Calculated properties

Calculations on ordered PbS0.5Se0.5 (P4/mmm) with AM05 yield a unit cell volume (4 atoms) of 111.2 Å³.

With PET-MAD-S 1.6 (machine-learned potential), we obtain for AsGa3Sb2 (P3m1) a unit-cell volume of 161.2 Å³ and a number of formula units Z of 1.

With r2SCAN meta-GGA, we obtain for In6Bi2SbTe2Se (Cm) a cell volume V of 698.6 Å³, a number of atoms in the cell of 24 and a volume per atom of 29.11 Å³.

With r2SCAN+rVV10, we obtain for Sr2PtP2 (Immm) a cell volume (Z = 2) of 227.6 Å³.

Calculations on CaTlScN2 (R3m) with PET-OMAD-S (machine-learned potential) yield a unit cell volume (hexagonal axes) of 233.9 Å³ and a number of atoms in the cell of 15.

With r2SCAN meta-GGA, we obtain for O6Sr2VW (P4/mmm) a cell volume (10 atoms) of 121.8 Å³.

With PET-OMAD-S (machine-learned potential), we obtain for GaSb (P42/mnm) a volume of the conventional unit cell of 241.8 Å³ and a number of formula units Z of 4.

Calculations on U3GeN4 (P4/mmm) with r2SCAN meta-GGA yield a volume of the unit cell (Z = 1) of 124.4 Å³.